Calculated properties

[r2SCAN+rVV10] monoclinic Ba2BiGaO [P21/m]: quadrupole coupling size (Bi) = 409 MHz, highest NQR line (Bi) = 67.9 MHz, field gradient Vzz (O) = 5.14 ×10²¹ V/m², field gradient's asymmetry (O) = 0.31, quadrupole coupling size (O) = 3.18 MHz, highest NQR line (O) = 0.937 MHz
[r²SCAN] orthorhombic Ga2Ti4Zr [Cmmm]: quadrupole coupling size (Ga) = 19.4 MHz, highest NQR line (Ga) = 10.3 MHz
[r²SCAN] tetragonal PdRh3Sb4Sr2 [P-4m2]: quadrupole coupling size (Pd) = 55.1 MHz, highest NQR line (Pd) = 16.5 MHz
[r²SCAN] orthorhombic AlIn2PdPt2Ti3 [Amm2]: quadrupole coupling size (In) = 153 MHz, highest NQR line (In) = 25.4 MHz, field gradient Vzz (Al) = 1.55 ×10²¹ V/m², field gradient's asymmetry (Al) = 0.57, quadrupole coupling size (Al) = 5.48 MHz, highest NQR line (Al) = 1.56 MHz
[r²SCAN] rhombohedral CaMg2Pd4Sc [R-3m]: quadrupole coupling size (Sc) = 3.15 MHz, highest NQR line (Sc) = 0.675 MHz, field gradient Vzz (Mg) = 0.34 ×10²¹ V/m², field gradient's asymmetry (Mg) = 0.00, quadrupole coupling size (Mg) = 1.61 MHz, highest NQR line (Mg) = 0.484 MHz
[r2SCAN+U] orthorhombic Cl6CsMnNp [Imma]: quadrupole coupling size (Mn) = 29.0 MHz, highest NQR line (Mn) = 8.69 MHz
[r²SCAN] monoclinic CaNiPaS4 [P21/m]: quadrupole coupling size (Ni) = 25.4 MHz, highest NQR line (Ni) = 13.1 MHz
[r2SCAN+rVV10] ZrTi2Se6 [C2/m]: quadrupole coupling size (Ti) = 11.7 MHz, highest NQR line (Ti) = 2.49 MHz
[r²SCAN] hexagonal GaHfPt [P-62c]: quadrupole coupling size (Ga) = 14.7 MHz, highest NQR line (Ga) = 8.06 MHz
[r²SCAN] tetragonal CaRhSc [P4/nmm]: quadrupole coupling size (Sc) = 4.13 MHz, highest NQR line (Sc) = 0.886 MHz
[r2SCAN+U+rVV10] monoclinic Cl8Fe2NaRb [C2/m]: quadrupole coupling size (Na) = 0.713 MHz, highest NQR line (Na) = 0.357 MHz, field gradient Vzz (Fe) = -1.94 ×10²¹ V/m², field gradient's asymmetry (Fe) = 0.21
[r²SCAN] BaGaAsF [P4/nmm]: quadrupole coupling size (Ga) = 6.47 MHz, highest NQR line (Ga) = 3.23 MHz, field gradient Vzz (As) = -10.6 ×10²¹ V/m², field gradient's asymmetry (As) = 0.00, quadrupole coupling size (As) = 80.0 MHz, highest NQR line (As) = 40.0 MHz
[r2SCAN+U+rVV10] tolbachite (Cl2Cu): quadrupole coupling size (Cl) = 21.6 MHz, highest NQR line (Cl) = 11.0 MHz
[r2SCAN+U] hexagonal MnO3Sr [P63mc]: quadrupole coupling size (Mn) = 16.9 MHz, highest NQR line (Mn) = 5.07 MHz, field gradient Vzz (O) = -6.51 ×10²¹ V/m², field gradient's asymmetry (O) = 0.14, quadrupole coupling size (O) = 4.03 MHz, highest NQR line (O) = 1.20 MHz
[r²SCAN] AuZr2O2 [I4/mmm]: quadrupole coupling size (O) = 0.420 MHz, highest NQR line (O) = 0.126 MHz
[r2SCAN+U+rVV10] orthorhombic CrFO [Cmcm]: quadrupole coupling size (O) = 1.21 MHz, highest NQR line (O) = 0.330 MHz, field gradient Vzz (F) = -7.14 ×10²¹ V/m², field gradient's asymmetry (F) = 0.91
[r²SCAN] BaMg2Ag2In2 [R-3m]: quadrupole coupling size (Mg) = 2.20 MHz, highest NQR line (Mg) = 0.661 MHz, field gradient Vzz (Ag) = 2.87 ×10²¹ V/m², field gradient's asymmetry (Ag) = 0.00, field gradient Vzz (In) = -5.91 ×10²¹ V/m², field gradient's asymmetry (In) = 0.00
[r²SCAN] tetragonal Al3CrRu4 [I4/mmm]: quadrupole coupling size (Ru) = 34.1 MHz, highest NQR line (Ru) = 9.91 MHz
[r2SCAN+rVV10] BaInGe2S6 [C2/c]: quadrupole coupling size (In) = 82.0 MHz, highest NQR line (In) = 13.3 MHz, field gradient Vzz (Ge) = 5.53 ×10²¹ V/m², field gradient's asymmetry (Ge) = 0.10, quadrupole coupling size (Ge) = 26.2 MHz, highest NQR line (Ge) = 4.36 MHz
[r2SCAN+rVV10] RbNa2SbBr6 [R3]: quadrupole coupling size (Sb) = 26.2 MHz, highest NQR line (Sb) = 7.86 MHz
[r²SCAN] PdCu2Au [P4/mmm]: quadrupole coupling size (Cu) = 6.16 MHz, highest NQR line (Cu) = 3.45 MHz
[r²SCAN] trigonal As2MnTi [P-3m1]: quadrupole coupling size (Mn) = 25.4 MHz, highest NQR line (Mn) = 7.62 MHz, field gradient Vzz (As) = 1.31 ×10²¹ V/m², field gradient's asymmetry (As) = 0.00, quadrupole coupling size (As) = 9.89 MHz, highest NQR line (As) = 4.94 MHz
[r²SCAN] cubic B6O12TeZn4 [I-43m]: quadrupole coupling size (B) = 0.136 MHz, highest NQR line (B) = 0.068 MHz, field gradient Vzz (O) = -9.69 ×10²¹ V/m², field gradient's asymmetry (O) = 0.89, quadrupole coupling size (O) = 6.00 MHz, highest NQR line (O) = 1.62 MHz
[r²SCAN] orthorhombic AlGeHo [Cmcm]: quadrupole coupling size (Ge) = 29.6 MHz, highest NQR line (Ge) = 4.86 MHz
[r2SCAN+rVV10] orthorhombic FeLiN2Na2 [Ibam]: quadrupole coupling size (Li) = 0.075 MHz, highest NQR line (Li) = 0.039 MHz, field gradient Vzz (Fe) = -2.92 ×10²¹ V/m², field gradient's asymmetry (Fe) = 0.03, field gradient Vzz (N) = -2.66 ×10²¹ V/m², field gradient's asymmetry (N) = 0.44
[r2SCAN+rVV10] BaZnAl [Cmcm]: quadrupole coupling size (Zn) = 6.43 MHz, highest NQR line (Zn) = 1.92 MHz, field gradient Vzz (Al) = -0.95 ×10²¹ V/m², field gradient's asymmetry (Al) = 0.07, quadrupole coupling size (Al) = 3.36 MHz, highest NQR line (Al) = 1.01 MHz
[r2SCAN+rVV10] orthorhombic CoNbTe5 [Cmcm]: quadrupole coupling size (Nb) = 13.2 MHz, highest NQR line (Nb) = 2.11 MHz
[r²SCAN] Ca2ZrTiN4 [P2/m]: quadrupole coupling size (Ti) = 6.76 MHz, highest NQR line (Ti) = 1.32 MHz
[r2SCAN+U] NaLiUF6 [P42nm]: quadrupole coupling size (Li) = 0.029 MHz, highest NQR line (Li) = 0.016 MHz
[r2SCAN+rVV10] triclinic C14H11NO4S [P-1]: quadrupole coupling size (S) = 5.71 MHz, highest NQR line (S) = 2.86 MHz
[r²SCAN] monoclinic AlGa2V8 [C2/m]: quadrupole coupling size (Al) = 5.70 MHz, highest NQR line (Al) = 1.71 MHz
[r2SCAN+rVV10] trigonal Cl6HfKNa [P-31c]: quadrupole coupling size (Na) = 0.565 MHz, highest NQR line (Na) = 0.283 MHz, field gradient Vzz (Hf) = -0.81 ×10²¹ V/m², field gradient's asymmetry (Hf) = 0.00, quadrupole coupling size (Hf) = 65.9 MHz, highest NQR line (Hf) = 14.1 MHz